First-principles data

r2SCAN meta-GGA predicts that Na2CaMn2GeV2O12 (I4_1/acd, tetragonal) has a magnetic moment of 0.00 μB/formula unit.

rev-vdW-DF2 predicts that TlBaPbBiAsF5 (R3m, rhombohedral) has a magnetic moment of 0.00 μB/formula unit.

r2SCAN meta-GGA gives Ca2FeAlPO3 (P4/nmm) a magnetic moment of 0.00 μB/formula unit.

r2SCAN+rVV10 predicts that Li5CuAs2 (Pmma, orthorhombic) has a magnetic moment of 0.00 μB/formula unit.

r2SCAN meta-GGA gives Mn4AlB5 (Cmcm, orthorhombic) a magnetic moment of 8.67 μB/formula unit.

r2SCAN meta-GGA predicts that LiCa4B3N6 (Im-3m) has a magnetic moment of 0.00 μB/formula unit.

r2SCAN+rVV10 gives Nb2Mo (I4/mmm, tetragonal) a magnetic moment of 0.00 μB/formula unit.

r2SCAN meta-GGA gives Na2Si2O5 (Pna21) a magnetic moment of 0.00 μB/formula unit.

r2SCAN meta-GGA predicts that Cd2SnO4 (Pbam) has a magnetic moment of 0.00 μB/formula unit.

DFT (PBE) predicts that Ag2MnF6 (P4_2/mnm, tetragonal) has a magnetic moment of 3.00 μB/formula unit.

r2SCAN meta-GGA predicts that PbCuPdSe3 (P2_12_12_1, orthorhombic) has a magnetic moment of 0.00 μB/formula unit.

HSE06 hybrid DFT gives PrSF (P4/nmm, tetragonal) (remark: other calculations of this phase find no net moment) a magnetic moment of 2.00 μB/formula unit.

r2SCAN+SOC gives MnSe (R-3m, rhombohedral) a magnetic moment of 0.00 μB/formula unit.

r2SCANh predicts that LiCu7Ge8O8N8 (Cm, monoclinic) has a magnetic moment of 0.00 μB/formula unit.

sX-LDA gives Gd3ScS (Pm-3m, cubic) (remark: another spin order may be lower) a magnetic moment of 25.56 μB/formula unit.

r2SCAN meta-GGA gives Pu3As2N2 (C2/m, monoclinic) a magnetic moment of 0.00 μB/formula unit.